Simulation summary

[HSE06 hybrid DFT] Sr4Y3Sc5O16 (strontium yttrium scandium oxide) (Pm): unit cell volume (Z = 1) = 370.3 Å³
[PBEsol+SOC] Ca-Y-Cu-Zn compound CaYCuZn (F-43m): unit cell volume = 341.7 Å³, number of formula units Z = 4
[r2SCAN meta-GGA] Ra2GeO4 (Pnma): unit cell volume = 507.4 Å³, number of atoms in the cell = 28
[r2SCAN meta-GGA] ScRu2OsAlSi3 (P-1): unit cell volume (16 atoms) = 234.4 Å³
[RPBE] C (P43212): unit cell volume = 68.70 Å³, number of atoms in the cell = 12
[r²SCAN+rVV10] Ag2ZnSnS3 (silver zinc tin sulfide) (C2): unit cell volume (Z = 4) = 593.9 Å³
[r2SCAN meta-GGA] Li6Gd2UN6 (lithium gadolinium uranium nitride) (P-31m): unit cell volume (15 atoms) = 173.4 Å³, volume per atom = 11.56 Å³
[SevenNet-l3i5 (machine-learned potential)] IrRu (P-3m1): unit cell volume (Z = 4) = 113.8 Å³, volume per atom = 14.22 Å³
[PBE0] ordered Na0.5Li0.5CaLuSiO4F2 (I41/acd): unit cell volume (160 atoms) = 2000 Å³, volume per atom = 12.50 Å³
[r2SCAN meta-GGA] Li6CaCd2O6 (lithium calcium cadmium oxide) (R-3): unit cell volume (hexagonal axes) = 458.1 Å³, number of atoms in the cell = 45
[GFN1-xTB (tight binding)] zirconium disulfide (Pbca): unit cell volume = 485.6 Å³, number of atoms in the cell = 24
[r2SCAN meta-GGA] ZnNbF6 (zinc niobium fluoride) (P21/c): unit cell volume = 365.8 Å³, number of formula units Z = 4, volume per atom = 11.43 Å³